[r2SCAN+rVV10] InSbSe2 (#166), (0001) face, top layer a half layer of In, then Se: γ_surf = 0.34 J/m^2
[DFT (r2SCAN)] La3Pd4 (#148), (41-50) face: γ_surf = 1.01 J/m^2
[r2SCAN+rVV10] C6ON4 (P21/c), (101) surface: γ_surf = 0.15 J/m^2
[DFT (r2SCAN)] Y2Ni2Ga (#71), (101) face, top layer a half layer of Ga, then Y: γ_surf = 1.52 J/m^2
[hybrid DFT (HSE06)] NiPtBi2 (#164), (11-20) face, d_slab = 8.5 Å (remark: doubtful: it includes the strain energy of another functional's geometry): γ_surf = 0.73 J/m^2
[r2SCAN+rVV10] hexagonal close-packed xenon, (10-10) face: γ_surf = 0.08 J/m^2
[r2SCAN+rVV10] Bi3SbTeSe3S4 (#8), (10-1) face (remark: may be polar): γ_surf = 0.45 J/m^2
[DFT (r2SCAN)] NiGa15Si16O48 (#157), (10-10) face: γ_surf = 1.35 J/m^2
[DFT (r2SCAN)] A15 Nb3Ga (Pm-3n), (111) surface: γ_surf = 2.05 J/m^2
[DFT (r2SCAN)] Mg4VN4 (#2), (221) face, top layer N, then MgVN: γ_surf = 0.87 J/m^2
[DFT (r2SCAN)] LuCuS2 (Pnma), (101) surface: γ_surf = 0.58 J/m^2
[r2SCAN+rVV10] BaHgSe2 (#62), (012) face: γ_surf = 0.54 J/m^2
[DFT (r2SCAN)] BaMn2Sn2 (I4/mmm), (001) surface, ending in half a plane of Ba over Sn: γ_surf = 0.80 J/m^2
[DFT (r2SCAN)] FePd6Bi (#225), (331) face: γ_surf = 1.41 J/m^2
[DFT-PBEsol] CsSnS3 (#2), (110) face, d_slab = 14.4 Å: γ_surf = 0.18 J/m^2
[DFT-PBEsol] Cr8Ru (I4/mmm), (110) surface, 6.0 Å film (remark: doubtful): γ_surf = 3.71 J/m^2
[r2SCAN+rVV10] SrSb2Te4 (#166), (0001) face: γ_surf = 0.15 J/m^2
[SOGGA] Ir2Cu3 (R-3m), (10-11) surface, 4.6 Å film (remark: doubtful: it includes the strain energy of another functional's geometry): γ_surf = 2.59 J/m^2
[DFT (r2SCAN)] CaZr2Ir2 (#139), (001) face: γ_surf = 1.24 J/m^2
[r2SCAN+rVV10] CuHg2GaTe4 (#121), (101) face: γ_surf = 0.39 J/m^2
[DFT (r2SCAN)] Y2CdGa3Ge (#65), (171) face (remark: perhaps lowered by a distortion): γ_surf = 0.88 J/m^2
[r2SCAN+rVV10] Ca11Bi10 (#139), (001) face, top layer a half layer of Bi, then 4 Ca: γ_surf = 0.80 J/m^2
[DFT (r2SCAN)] ordered In0.5Ga0.5N (#33), (210) face: γ_surf = 1.68 J/m^2
[DFT (r2SCAN)] ScAsS (#62), (102) face, top layer As, then S: γ_surf = 0.84 J/m^2
[r2SCAN+rVV10] Sb4O4BrF3 (Pm), (101) surface: γ_surf = 0.23 J/m^2
[DFT (r2SCAN)] RbIrTe2 (#166), (11-20) face, d_slab = 8.2 Å: γ_surf = 0.55 J/m^2
[r2SCAN+U+rVV10] calcium ferrite (CaFe2O4), (302) face: γ_surf = 1.63 J/m^2
[DFT (r2SCAN)] breithauptite (nickel antimonide), (0001) face, top layer a half layer of Sb, then Ni: γ_surf = 1.28 J/m^2
[HISS] Ta6Mo (#148), (10-10) face, d_slab = 10.5 Å (remark: doubtful: it includes the strain energy of another functional's geometry): γ_surf = 3.15 J/m^2
[DFT (r2SCAN)] Mo10As7 (#6), (101) face: γ_surf = 0.99 J/m^2
[r2SCAN+rVV10] In2Te (#63), (021) face, top layer In, then In and Te: γ_surf = 0.44 J/m^2
[DFT (r2SCAN)] Nb8Mn (#139), (321) face: γ_surf = 2.48 J/m^2